DFT results

YHOSe (P2_1/m, No. 11) by LDA => formation energy from the elements -2.20 eV atom⁻¹